Calculated properties

| Crystal | Symmetry | Theory | Unscreened free-electron (Drude) plasma energy [eV] | Minimum unscreened plasma energy over polarizations [eV] | Energy of the lowest plasmon mode [eV] | Plasmonic quality factor −ε_1/ε_2 at 633 nm | Solar absorptance of an opaque sample [%] | VLT (10 nm film) [%] |
|---|---|---|---|---|---|---|---|---|
| LaYAl₆ | R3m, no. 160 | DFT (r2SCAN) | 3.40 | 3.09 | 14.01 | 0.07 | 37 | 14 |